DFT results

Compound	Symmetry	Theory	Result
Sc-Pd-Cu-Al compound Sc3Pd2CuAl3	P-62m	DFT (r2SCAN)	interband ε2 (0.5 eV) 25; interband ε2 (0.75 eV) 24; interband ε2 (1 eV) 36; interband ε2 (1.25 eV) 34; interband ε2 (1.5 eV) 30; interband ε2 (2 eV) 25
Ca2PdSn6	Amm2	DFT (r2SCAN)	interband ε2 (0.5 eV) 47; interband ε2 (0.75 eV) 38; interband ε2 (1 eV) 37; interband ε2 (1.25 eV) 27; interband ε2 (1.5 eV) 23; interband ε2 (2 eV) 19
Ba2Pd6GaB	R-3m	DFT (r2SCAN)	interband ε2 (3 eV) 10; interband ε2 (5 eV) 5.7
strontium rhodium boride Sr2Rh5B2	R-3m	DFT (r2SCAN)	interband ε2 (3 eV) 10; interband ε2 (5 eV) 7.4